Crystal; Space group; Functional; Result
monoclinic TaCo2Sr3O9; C2, No. 5; r²SCAN+U; "conventional cell volume 363.3 Å³; number of atoms in the cell 30"
monoclinic Pd8CrMg2; C2/m, No. 12; r²SCAN; "unit cell volume 332.6 Å³; number of atoms in the cell 22; volume per atom 15.12 Å³"
rhombohedral BiAsSe2Te; R-3m, No. 166; HSE06+D3; "cell volume V (hexagonal axes, 30 atoms) 820.6 Å³; volume per atom 27.35 Å³"
tetragonal AlSi2; I41/amd, No. 141; r²SCAN; "unit-cell volume (Z = 4) 263.4 Å³; volume per atom 21.95 Å³"
orthorhombic Co2Mn2B; Ibam, No. 72; r²SCAN; "unit cell volume 213.4 Å³; number of atoms in the cell 20"
VHBrCl6; P1; r²SCAN+rVV10; "cell volume V (9 atoms) 228.9 Å³; volume per atom 25.43 Å³"
cubic PbTiO3; Pm-3m; r²SCAN; conventional cell volume (Z = 1) 60.93 Å³
rhombohedral MnMgAg2Cl6; R3, No. 146; r²SCAN+U; "cell volume V (hexagonal axes) 663.3 Å³; number of formula units Z 3"